Cr₈VTa₃ [P3m1, #156] | r²SCAN | mean atomic volume: 13.4 Å3/atom
CrZrN [P4/nmm, #129] | SCAN | mean atomic volume: 12.1 Å3/atom